compound; symmetry; theory; ρλ along the worst axis [×10⁻¹⁶ Ω m²]; spin polarization of the current [%]
CuSc5; #12; r2SCAN meta-GGA; 27.3; -9